Simulation summary

## MnP<sub>2</sub>O<sub>6</sub> (manganese(II) metaphosphate) [C2/c]
r²SCAN+U results
shear modulus: 38.8 GPa
Young's modulus: 99.8 GPa

## Cd4TeSe3 [P-43m], Se on Te's site, in the growth that favours it most
r²SCAN+rVV10 with HSE06 band edges results
formation energy with Fermi level in mid gap: -0.07 eV

## YSc<sub>2</sub>Zn<sub>3</sub> [P4/mmm]
DFT-r2SCAN results
bulk modulus: 76 GPa

## Sr<sub>2</sub>W<sub>2</sub>O<sub>7</sub> [C2/c], temperature: 300
r²SCAN+U results
share of the heat-carrying phonons' scattering that is by four-phonon collisions at 300 K by the Boltzmann equation in r2SCAN+U: 14.7 %
free path beyond which half of the heat is carried at 300 K by the Boltzmann equation in r2SCAN+U: 4.7 nm